Calculated properties

FeNiRh2 in I4/mmm was studied in r2SCAN, where its net spin moment equals 0.0 μB/atom.

Mn<sub>2</sub>GeSe<sub>4</sub> in No. 121 (-2.4% uniaxial strain along [001], other dimensions held) was studied in HSE06, where its net spin moment equals 0.0 μB/atom.

Within r2SCAN, KNbN2 in Pbca is found to have a net spin moment of 0.0 μB/atom.

Sr16PdCr7W8O48 in P-1 was studied in r²SCAN+U, where its net spin moment equals 0.2 μB/atom.

Within r²SCAN0, CsErS2 in R-3m (+2.4% biaxial strain in the (0001) plane, other dimensions held) is found to have a net spin moment of 0.8 μB/atom.

Within PBEsol, Pd<sub>3</sub>CoSr<sub>2</sub>Ge<sub>4</sub> in No. 115 is found to have a net spin moment of 0.1 μB/atom.

Within r2SCAN, GaAgU in No. 194 is found to have a net spin moment of 1.1 μB/atom.

Cr<sub>2</sub>MoV<sub>8</sub> in No. 12 was studied in r2SCAN, where its net spin moment equals 0.0 μB/atom.

ordered HgTe<sub>0.75</sub>S<sub>0.25</sub> in No. 115 was studied in r2SCAN, where its net spin moment equals 0.0 μB/atom.

Within PBEsol, PuNTe in P4/nmm (+3% biaxial strain in the (001) plane) is found to have a net spin moment of 1.2 μB/atom.

NiLaO<sub>6</sub>Br in No. 149 (on the lattice of LaNiO6I) was studied in r²SCAN+rVV10, where its net spin moment equals 0.2 μB/atom.

half-Heusler TiCoSb in F-43m was studied in r2SCAN, where its net spin moment equals 0.0 μB/atom.

Within MS0, Co<sub>2</sub>ZrEr in No. 123 is found to have a net spin moment of 1.1 μB/atom.

Within r²SCAN+rVV10, HgCd3Te4 in I-42m is found to have a net spin moment of 0.0 μB/atom.

Fe<sub>2</sub>MgSr<sub>3</sub>O<sub>9</sub> in No. 164 (-1.5% biaxial strain in the (0001) plane) was studied in vdW-DF-C09, where its net spin moment equals 0.0 μB/atom.

Within r2SCAN, CuPuSbH in No. 156 is found to have a net spin moment of 0.0 μB/atom.